DFT results

According to r²SCAN, La2GaAl3 (space group Fmmm) has a La 5d orbital occupancy per atom of 2.1, an occupied La 5d band center relative to the Fermi level of -1.51 eV, a La 4f orbital occupancy per atom of 0.1, an occupied La 4f band center relative to the Fermi level of -1.34 eV, a Ga 4s orbital occupancy per atom of 1.0 and an occupied Ga 4s band center relative to the Fermi level of -6.59 eV.

At the r²SCAN+rVV10 level, triclinic C16H38N4O4 (space group P-1, No. 2) shows a C 2p orbital occupancy per atom of 2.9, a band center ε_2p − E_VBM of occupied C states of -3.81 eV, a H 1s orbital occupancy per atom of 0.7, a band center ε_1s − E_VBM of occupied H states of -4.52 eV, an O 2p orbital occupancy per atom of 4.8 and a band center ε_2p − E_VBM of occupied O states of -2.82 eV.

At the r²SCAN+rVV10 level, monoclinic C23H16 (space group P21, No. 4) shows a C 2p orbital occupancy per atom of 3.1, a band center ε_2p − E_VBM of occupied C states of -5.50 eV, a H 1s orbital occupancy per atom of 0.7 and a band center ε_1s − E_VBM of occupied H states of -6.09 eV.

At the r²SCAN+U level, trigonal K2BaMnV2O8 (space group P-3m1, No. 164) shows a V 3d orbital occupancy per atom of 3.0, a band center ε_3d − E_VBM of occupied V states of -3.81 eV, an O 2p orbital occupancy per atom of 5.0 and a band center ε_2p − E_VBM of occupied O states of -2.82 eV.

According to r²SCAN, K2NaSbF6 (space group P21/c) has a K 3p orbital occupancy per atom of 6.0, a band center ε_3p − E_VBM of occupied K states of -12.24 eV, a Sb 5s orbital occupancy per atom of 1.8, a band center ε_5s − E_VBM of occupied Sb states of -5.64 eV, a Sb 5p orbital occupancy per atom of 1.0 and a band center ε_5p − E_VBM of occupied Sb states of -5.25 eV.

At the r²SCAN level, tetragonal Y5Sc4Ga4 (space group I4/m, No. 87) shows an Y 4d orbital occupancy per atom of 1.9, an occupied Y 4d band center relative to the Fermi level of -1.47 eV, a Sc 3d orbital occupancy per atom of 1.8, an occupied Sc 3d band center relative to the Fermi level of -1.13 eV, a Ga 4s orbital occupancy per atom of 1.2 and an occupied Ga 4s band center relative to the Fermi level of -6.35 eV.

At the r²SCAN level, tetragonal SrZn2AlGe (space group I4mm, No. 107) shows a Ge 4p orbital occupancy per atom of 3.9 and an occupied Ge 4p band center relative to the Fermi level of -2.72 eV.

According to r²SCAN+rVV10, orthorhombic Ba2Pd2GaAl (space group Ibam, No. 72) has a Ga 4p orbital occupancy per atom of 2.3, an occupied Ga 4p band center relative to the Fermi level of -2.95 eV, an Al 3p orbital occupancy per atom of 2.2 and an occupied Al 3p band center relative to the Fermi level of -3.07 eV.